Simulation summary

r²SCAN+rVV10 with HSE06 band edges run on 1L GaSe in contact with Td-WTe2 (remark: this method failed a lab check: a barrier's change between two contacts, against spectra) finished: electron barrier = 1.11 eV, hole barrier = 1.878 eV
r²SCAN with HSE06 band edges run on V2AlC deposited on O-terminated diamond (001) (remark: this method failed its lab check) finished: electron barrier = 3.38 eV, hole barrier = 1.92 eV
r²SCAN with HSE06 band edges run on Ca deposited on Ge (001) finished: electron barrier = 0.23 eV, hole barrier = 0.43 eV
r²SCAN with hybrid band edges run on amorphous Tb0.9Ta0.1O1.37N0.15 on GaN (remark: a learned potential made the glass; this method failed a lab check: barrier for electrons; 4f levels left out) finished: electron barrier = 1.433 eV
r²SCAN+rVV10 with HSE06 band edges run on Fm-3m Au(100) on I4/mcm AgAuF4(101) (remark: this method failed a lab check: a barrier's change between two metals on one substrate) finished: electron barrier = 0.91 eV, hole barrier = 1.39 eV
r²SCAN+rVV10 with HSE06 band edges run on Sc2C (01-11)/ScPdSb (110) interface (remark: this method failed a lab check: a barrier's change between two metals on one substrate) finished: electron barrier = 0.46 eV, hole barrier = -0.06 eV
r²SCAN with HSE06 band edges run on MoN deposited on BAs (001) (remark: this method failed a lab check: a barrier's change between two contacts on one III–V crystal; this method failed a lab check: a barrier's change between two nitrides or other such compounds on Si or Ge) finished: electron barrier = 1.14 eV, hole barrier = 0.622 eV
r²SCAN with HSE06 band edges run on HfC deposited on α-Ga2O3 (0001) (remark: this method failed its lab check) finished: electron barrier = -0.16 eV, hole barrier = 4.79 eV
r²SCAN with HSE06 band edges run on YAg deposited on GaN (0001) (remark: this method failed its lab check) finished: electron barrier = 0.59 eV, hole barrier = 2.56 eV
r²SCAN with HSE06 band edges run on NbGa3 on BP(001) (remark: this method failed its lab check) finished: electron barrier = 0.96 eV, hole barrier = 0.99 eV
r²SCAN+rVV10 with HSE06 band edges run on Ta2C (0001)/ZnGeAs2 (110) interface (remark: this method failed a lab check: a barrier's change between two metals on one substrate) finished: electron barrier = 0.44 eV, hole barrier = 0.58 eV
r2SCAN run on TiN(111)//GaN(10-10) interface, S on N site, 3.03×10¹⁴/cm² (remark: a lone dopant may differ; an idealized interface; this method failed its lab check on Si and Ge) finished: electron barrier = 0.05 eV, hole barrier = 2.30 eV